Simulation summary

- triclinic Rb6U2Mo4O21 (space group #2): r2SCAN volume 18.1 Å³/atom
- triclinic K3Ge(OH)S3·H2O (space group #2), antimony incorporated on the germanium sublattice: DD-RSH-CAM transition level above valence band (+1/-1) 3.66 eV, transition level below conduction band (+1/-1) 2.19 eV
- orthorhombic MgRhZn (space group #38): r2SCAN plasma frequency 4.89 eV, rms Fermi velocity 7.50 ×10⁵ m/s, resistivity times mean free path 16.1 ×10⁻¹⁶ Ω m², lowest plasma frequency 3.96 eV, highest plasma frequency 6.09 eV, resistivity times mean free path along best axis 10.5 ×10⁻¹⁶ Ω m²
- monoclinic Zr2V2B3 (space group #12): OFR2 density of states within about 0.2 eV of the Fermi level 0.629 states/eV per atom
- orthorhombic Ag2Br2F (space group #62): r2SCAN field gradient Vzz (F) 10.5 ×10²¹ V/m², field gradient's asymmetry (F) 0.79
- rock-salt SrO (space group #225), uniaxial strain ε = -1.6% along [111]: r²SCAN+D4 lowest optical phonon at the zone centre (negative if imaginary) 219.5 cm⁻¹, mean electronic relative permittivity 3.525, long-wavelength refractive index (mean over directions) 1.877, birefringence (extraordinary less ordinary index) -0.007; vs experimental value: unstrained SrO (rock-salt, Fm-3m): electronic permittivity 3.2, refractive index 1.87 (at 589 nm)
- hexagonal CoAl3 (space group #194): r²SCAN+rVV10 energy of formation -0.37 eV/atom; vs experimental value: CoAl3 (phase not stated): formation enthalpy -36.4 kcal/mol (298 K)
- amorphous 91.9SiO2–8.1Al2O3 (mol%): r²SCAN+rVV10 (remark: a learned potential made the glass; this method failed its lab check; its conductivities tend to be low) Allen-Feldman thermal conductivity (100 K) 0.465 W/(m K), Allen-Feldman thermal conductivity (150 K) 0.653 W/(m K), Allen-Feldman thermal conductivity (200 K) 0.784 W/(m K), Allen-Feldman thermal conductivity (250 K) 0.878 W/(m K), Allen-Feldman thermal conductivity (400 K) 1.05 W/(m K), Allen-Feldman thermal conductivity (500 K) 1.11 W/(m K)
- tetragonal CrRh9Ir2 (space group #123): r2SCAN volume 13.7 Å³/atom
- hexagonal VNi6Cu (space group #187): r2SCAN mean Bader charge (V) 1.13 e, mean Bader charge (Ni) -0.20 e, mean Bader charge (Cu) 0.10 e
- rhombohedral ScZn3GaO6 (space group #160): HSE06 calculated band gap 3.40 eV
- monoclinic RuC3O3Br2 (space group #12): r²SCAN+rVV10 bulk over shear modulus 2.22, longitudinal sound speed 2.49 km/s, transverse sound speed 1.32 km/s, mean sound speed 1.47 km/s, Debye temperature 165 K, minimum lattice thermal conductivity 0.40 W/(m K)
- Li6Mn5O10 (space group Cm): r²SCAN+U energy above hull 58 meV/atom, density 3.79 g/cm³
- tetragonal Be2PdO3 (201) surface (space group #131): r2SCAN (remark: may be polar) surface energy 1.37 J/m2
- Hf8C5 (space group R-3m): r2SCAN mean Bader charge (Hf) 1.43 e, mean Bader charge (C) -2.28 e
- La2W19O57 (space group P-1): HSE06 calculated band gap 0.00 eV